- tetragonal lanthanum iridium antimonide LaIr$_{2}$Sb$_{2}$ [P4/nmm]: r²SCAN (remark: metallic, and in good metals electrons carry most of the heat) longitudinal sound speed 3.95 km/s, transverse sound speed 1.63 km/s, mean sound speed 1.84 km/s, Debye temperature 196 K, minimum lattice thermal conductivity 0.51 W/(m K)